Simulation summary

formula  symmetry  system  method  result
CuCr$_5$Se$_8$  F-43m  ε$_{biax}$ = +1.2% in the (001) plane  HSE06  net magnetization 1.07 μB/atom
BaAuSn3  I4mm  -  r2SCAN  electronic density of states N(E$_F$) with SO coupling 0.23 per eV per atom
ordered CuIn$_{0.5}$Al$_{0.5}$Se$_{0.5}$S$_{1.5}$  P1  -  HSE06  calculated bandgap energy 1.91 eV
Ti$_4$CoIr  P4/mmm  -  r2SCAN  shortest Ti–Co distance 2.60 Å; shortest Ti–Ir distance 2.68 Å